First-principles data

compound; symmetry; case; theory; result
O12 Sb5 Y1; R3̄m, rhombohedral; T/K = 300; r2SCAN; "intragrain lattice thermal conductivity along a for a grain size of 100 nm 1.3 W/mK; grain-interior phonon thermal conductivity parallel to b at 100 nm grain size 1.3 W/mK; κL along c in a single 100 nm grain 0.93 W/mK"
Ga1 S6 Y3; Cmc2₁, orthorhombic; -; r2SCAN; "upper bound on the polarization switching barrier 272 meV per atom; upper limit on the depth of the polar energy well 272 meV per atom; upper bound on the ideal switching field 208 MV/cm; total-energy difference E(nonpolar reference) − E(polar) 272 meV per atom"
HoYNBr3; C2/m; -; r2SCAN+rVV10; mh* (∥ b) 1.0 m₀
Mn3 Sb1 Ti2; P3̄m1, trigonal; -; revTPSS; "maximum local magnetic moment 1.37 Bohr magnetons; magnetization 0.29 T; magnitude of the spin polarization at the Fermi level 100 %; magnetic energy difference ΔE = E_other − EFM (lowest-energy other order) 13 meV per magnetic atom"
C₁₆H₁₆N₂O₂S₂; C2/c, monoclinic; -; r2SCAN+rVV10; "number of electrons in occupied 2p states per N atom 3.2; nitrogen 2p band centre (filled states only, valence band top at zero) -4.71 eV; number of electrons in occupied 3p states per S atom 3.9; sulfur 3p band centre (filled states only, valence band top at zero) -2.46 eV"
ordered MgS₀.₈Te₀.₂; I4̄m2, tetragonal; -; HSE06; ΔEf -1.41 eV/atom
Ge1 Hg1 I2; R3m, rhombohedral; -; r2SCAN+rVV10; volume 35.8 A^3/atom
Cu2 La1 O4; C2/m, monoclinic; -; r2SCAN+U; K0 83 GPa